| compound | symmetry | case | method | remark | magnetic moment [μB per atom] | experimental value |
|---|---|---|---|---|---|---|
| Ag<sub>2</sub>Yb | I4/mmm, #139 | - | r2SCAN meta-GGA | - | 0.00 | - |
| full-Heusler InMnCu<sub>2</sub> | - | - | r2SCAN+D3 | - | 1.00 | saturation moment per atom = 1.01 μB (L2_1 (Heusler), per Mn atom, from saturation magnetisation at 0 K, magnetic measurements) |
| hexagonal WSi2 | P6222 | - | r2SCAN meta-GGA | - | 0.00 | - |
| CdGdAsO | P4/nmm, #129 | - | DFT (PBEsol) | - | 1.75 | - |
| SnAlBa<sub>2</sub>S<sub>5</sub> | Cmc2<sub>1</sub>, #36 | - | r2SCAN+rVV10 | - | 0.00 | - |
| RuCaNaCl<sub>6</sub> | P-31c, #163 | - | r2SCAN+rVV10 | - | 0.00 | - |
| MgSc<sub>5</sub> | Cm, #8 | - | r2SCAN meta-GGA | - | 0.00 | - |
| La4Sn2O | I4/mmm | - | r2SCAN meta-GGA | - | 0.22 | - |
| H-phase Ti<sub>2</sub>CS | - | - | r2SCAN meta-GGA | - | 0.00 | - |
| V<sub>2</sub>HfSr<sub>3</sub>O<sub>9</sub> | P-3m1, #164 | - | r2SCAN meta-GGA | the magnetic order is undecided | 0.13 | - |
| RuSb<sub>2</sub>O<sub>6</sub> | P4<sub>2</sub>/mnm, #136 | - | r2SCAN meta-GGA | the magnetic order is undecided | 0.02 | - |
| BiSiSe<sub>2</sub> | R-3m, #166 | - | r2SCAN+rVV10 | - | 0.00 | - |
| fayalite (ferrous orthosilicate) | - | - | vdW-DF-cx | in its own antiferromagnetic order | 0.00 | - |
| CoCO3 | R-3c | - | DFT (PBE) | in its own antiferromagnetic order | 0.00 | - |
| Cr<sub>3</sub>AlZn<sub>2</sub>Se<sub>8</sub> | R-3m, #166 | - | r2SCAN meta-GGA | - | 0.00 | - |
| Bi2CuFeO6 | R3 | - | r2SCAN+U | - | 0.30 | - |
| AuCa<sub>4</sub>Sb<sub>3</sub> | P2<sub>1</sub>2<sub>1</sub>2<sub>1</sub>, #19 | - | r2SCAN meta-GGA | - | 0.00 | - |
| Ag6IrBr12 | R-3 | - | r2SCAN+rVV10 | - | 0.00 | - |
| PdNiGe | P-62m, #189 | - | r2SCAN meta-GGA | - | 0.00 | - |
| NpInCsCl<sub>6</sub> | P312, #149 | - | r2SCAN+rVV10 | - | 0.33 | - |
| ZrCuSiAs-type MnLaAsO | - | - | r2SCAN meta-GGA | - | 0.00 | - |
| Ga<sub>2</sub>NiRh<sub>3</sub> | P-3m1, #164 | -2% uniaxial deformation along [1-100] | DFT (PBEsol) | - | 0.16 | - |
| Ni<sub>2</sub>Lu<sub>7</sub>Te<sub>2</sub> | Imm2, #44 | - | r2SCAN meta-GGA | - | 0.04 | - |
| AsNiO3 | Pnma | - | HSE06 hybrid DFT | not the ground state | 0.20 | - |